{"formula": "Cu2TiSnO6", "sg": "R3", "xc": "DFT-PBEsol", "unit cell volume (hexagonal axes, 30 atoms) [Å³]": 319.8}
{"formula": "MgCu2F12", "sg": "P-4m2", "xc": "r2SCAN+D3(BJ)", "volume of the conventional unit cell (Z = 1) [Å³]": 189.9, "volume per atom [Å³]": 12.66}
{"formula": "barium metatitanate", "sg": "Amm2", "xc": "DFT-PBEsol", "volume of the conventional unit cell (Z = 2) [Å³]": 126.9, "volume per atom [Å³]": 12.69}
{"formula": "Fr2Na3I5", "sg": "C2/m", "xc": "hybrid DFT (HSE06)", "conventional cell volume (20 atoms) [Å³]": 909.5, "volume per atom [Å³]": 45.47}
{"formula": "Ag2InO4", "sg": "I41/a", "xc": "DFT (r2SCAN)", "cell volume V (28 atoms) [Å³]": 335.6}
{"formula": "rock-salt barium monoselenide", "xc": "DFT (LDA)", "cell volume [Å³]": 273.1, "number of formula units Z": 4, "volume per atom [Å³]": 34.14}
{"formula": "RbLi2F3", "sg": "I4/mmm", "xc": "DFT (r2SCAN)", "volume of the unit cell [Å³]": 145.4, "number of formula units Z": 2}
{"formula": "Sn5GeSi4", "sg": "R3m", "xc": "GFN1-xTB (tight binding)", "unit cell volume (hexagonal axes) [Å³]": 830.3, "number of atoms in the cell": 30}
{"formula": "AuSe", "sg": "C2/m", "xc": "DFT (LDA)", "volume of the conventional unit cell [Å³]": 168.1, "number of formula units Z": 4}
{"formula": "MnAl4O8", "sg": "P21/c", "xc": "hybrid DFT (HSE06)", "unit cell volume [Å³]": 223.1, "number of atoms in the cell": 26}
{"formula": "SrMn2Co2Al2Si2", "sg": "P4mm", "xc": "DFT (r2SCAN)", "volume of the conventional unit cell (Z = 1) [Å³]": 137.9}
{"formula": "WIr5Al4", "sg": "P4/mmm", "xc": "DFT-PBEsol", "cell volume V [Å³]": 136.3, "number of formula units Z": 1}
{"formula": "Cd4Zn3HgSe4Te4", "sg": "Cm", "xc": "Stillinger-Weber (force field)", "conventional cell volume (32 atoms) [Å³]": 911.9, "volume per atom [Å³]": 28.50}
{"formula": "Ba2CuO3", "sg": "Immm", "xc": "DFT (r2SCAN)", "cell volume V (12 atoms) [Å³]": 204.3}
{"formula": "ScTiCuZn", "sg": "F-43m", "xc": "DFT (r2SCAN)", "cell volume [Å³]": 261.1, "number of formula units Z": 4, "volume per atom [Å³]": 16.32}
{"formula": "Th2SbO2I", "sg": "P4mm", "xc": "DFT (r2SCAN)", "remark": "doubtful: it relaxed to a cell whose proportions differ from the given one's by over 8%", "unit cell volume [Å³]": 149.2, "number of formula units Z": 1, "volume per atom [Å³]": 24.86}
{"formula": "K2Li2TiS4", "sg": "P42/mcm", "xc": "DFT (r2SCAN)", "unit cell volume (18 atoms) [Å³]": 434.5}
{"formula": "K5HfO3N", "sg": "P-1", "xc": "DFT (r2SCAN)", "conventional cell volume (Z = 4) [Å³]": 1059, "volume per atom [Å³]": 26.48}
{"formula": "15R-ZnS", "sg": "R3m", "xc": "MACE-MPA-0 (machine-learned potential)", "volume of the conventional unit cell (hexagonal axes, Z = 15) [Å³]": 607.7, "volume per atom [Å³]": 20.26}
{"formula": "Na2Ca(O2)2", "sg": "Immm", "xc": "r2SCAN+rVV10", "cell volume V [Å³]": 203.6, "number of atoms in the cell": 14, "volume per atom [Å³]": 14.54}
{"formula": "Pt7InP2", "sg": "I4/mmm", "xc": "DFT (r2SCAN)", "volume of the unit cell (Z = 2) [Å³]": 314.0, "volume per atom [Å³]": 15.70}
{"formula": "Mn3Fe2Se6", "sg": "P31m", "xc": "DFT (r2SCAN)", "volume of the unit cell (11 atoms) [Å³]": 279.5}
{"formula": "KSc17Se25", "sg": "Cm", "xc": "DFT (r2SCAN)", "unit cell volume (86 atoms) [Å³]": 2264}
{"formula": "BaPdO3", "sg": "P63/mmc", "xc": "DFT (r2SCAN)", "volume of the conventional unit cell (Z = 2) [Å³]": 148.1}
{"formula": "hexagonal tantalum heminitride", "sg": "P-31m", "xc": "hybrid DFT (HSE06)", "unit cell volume (9 atoms) [Å³]": 118.7}
{"formula": "B1 hafnium(IV) carbide", "xc": "DFT (r2SCAN)", "conventional cell volume (Z = 4) [Å³]": 99.51}
{"formula": "W3O5", "sg": "Pnma", "xc": "hybrid DFT (HSE06)", "cell volume (Z = 8) [Å³]": 818.6, "volume per atom [Å³]": 12.79}
{"formula": "ThPb", "sg": "Pm-3m", "xc": "PBEsol+SOC", "cell volume V (Z = 1) [Å³]": 57.95}
{"formula": "Pb2MnS3", "sg": "C2/m", "xc": "MACE-MPA-0 (machine-learned potential)", "volume of the unit cell (12 atoms) [Å³]": 282.7}
{"formula": "SrAuS2", "sg": "C2/m", "xc": "hybrid DFT (HSE06)", "unit cell volume (Z = 4) [Å³]": 398.7}
{"formula": "W2SSe2Te", "sg": "P3m1", "xc": "HSE06+D3", "unit cell volume (6 atoms) [Å³]": 124.0}
{"formula": "LuCd4O(BO3)3", "sg": "Cm", "xc": "MS2", "cell volume V (Z = 2) [Å³]": 420.8}